DFT results

[r²SCAN] monoclinic LiBe2AsH2 (space group No. 11): me* = 0.55 m0
[GGA-PBEsol] rhombohedral ordered Hf0.25Ti0.75O2 (space group No. 166): me* = 0.91 m0
[HSE06] rhombohedral GeSe (space group No. 166) (remark: doubtful: the gap is so narrow that the bands may be inverted): me* = 0.27 m0
[r²SCAN+rVV10] orthorhombic Cs2CaCuBr5 (space group No. 36): me* = 0.38 m0
[r²SCAN+rVV10] K4RhSbCl12 (space group P4/mmm): me* = 0.99 m0
[HISS] C13H10N4O5 (space group C2), at 2 GPa: me* = 2.42 m0
[PBEsol+D3(BJ)] orthorhombic Ga4Al4P5As3 (space group No. 25) (remark: doubtful): me* = 0.39 m0
[r²SCAN] rhombohedral Li3SrOsN3 (space group No. 148): me* = 2.00 m0